DFT results

body-centered cubic K / B3LYP / cell volume: 150.7 Å³ / number of atoms in the cell: 2 / volume per atom: 75.34 Å³
orthorhombic LaTaN2O in Fmm2 / DFT-PBEsol / volume of the conventional unit cell (40 atoms): 518.3 Å³
monoclinic indium gallium titanium oxide InGaTiO5 in P2_1/c / r2SCAN+rVV10 / unit-cell volume: 352.0 Å³ / number of atoms in the cell: 32 / volume per atom: 11.00 Å³
monoclinic Co-Ni compound Co2Ni3 in C2/m / DFT-PBEsol / conventional cell volume: 103.9 Å³ / number of atoms in the cell: 10
orthorhombic Ba3Ca(PF6)8 in Fmm2 / HSE06+D3 / volume of the unit cell (240 atoms): 3540 Å³
rhombohedral Mg6SSe5 in R3 / SevenNet-l3i5 (machine-learned potential) / cell volume (hexagonal axes, Z = 3): 946.7 Å³ / volume per atom: 26.30 Å³
orthorhombic SiC in Pbca / hybrid DFT (HSE06) / volume of the unit cell: 499.7 Å³ / number of formula units Z: 24
orthorhombic Zr3GeO8 in Fmm2 / DFT (r2SCAN) / volume of the conventional unit cell: 1069 Å³ / number of formula units Z: 8
cubic GaP / PBE+D3(BJ) / volume of the conventional unit cell (Z = 4): 165.3 Å³
K2SnAs2 in Ibam / DFT (r2SCAN) / volume of the unit cell (20 atoms): 678.8 Å³
tetragonal rubidium sodium cadmium sulfide RbNaCdS2 in I-4m2 / TPSS / cell volume: 277.0 Å³ / number of formula units Z: 2
orthorhombic LaInOSe2 in Aem2 / MS1 / cell volume V (20 atoms): 466.7 Å³
monoclinic Fe-Co-Al-In compound Fe10Co12AlIn in C2/m / DFT-PBEsol / unit cell volume (48 atoms): 544.1 Å³
monoclinic lithium manganese oxide Li5Mn4O10 in C2 / r2SCAN+U / volume of the unit cell (38 atoms): 338.2 Å³ / volume per atom: 8.900 Å³
orthorhombic NdGeBi in Cmcm / DFT (r2SCAN) / cell volume V: 332.4 Å³ / number of atoms in the cell: 12 / volume per atom: 27.70 Å³
orthorhombic magnesium chloride MgCl2 in Pnnm / vdW-DF-C09 / unit cell volume (Z = 2): 128.2 Å³
tetragonal strontium iridium gallium germanide Sr2Ir2GaGe in P4mm / DFT (LDA) / cell volume (Z = 1): 130.4 Å³ / volume per atom: 21.74 Å³
orthorhombic scandium gallium aluminum nitride ScGa2AlN4 in Cmmm / TPSS / volume of the conventional unit cell: 156.7 Å³ / number of formula units Z: 2
tetragonal Au-Zn-In compound Au2Zn2In in I4/mmm / DFT (r2SCAN) / volume of the unit cell: 183.4 Å³ / number of formula units Z: 2
tetragonal W-Pt compound WPt7 in I4/mmm / vdW-DF3-opt1 / unit-cell volume (16 atoms): 244.1 Å³ / volume per atom: 15.26 Å³
tetragonal Fe-Pd-Ir compound FePd6Ir in P4/mmm / DFT-PBEsol / cell volume (8 atoms): 113.4 Å³
Li4Ba2Ca2Sb3As in Cm / DFT-PBEsol (remark: doubtful: it relaxed to a cell whose proportions differ from the given one's by over 8%) / volume of the conventional unit cell: 622.0 Å³ / number of formula units Z: 2
Mn3FeGe4 in R3 / DFT-PBE / unit cell volume (hexagonal axes, Z = 3): 318.5 Å³
Ba2Pa2Hf2SbN6 in I4/mmm / r2SCAN+rVV10 / unit cell volume (Z = 2): 474.5 Å³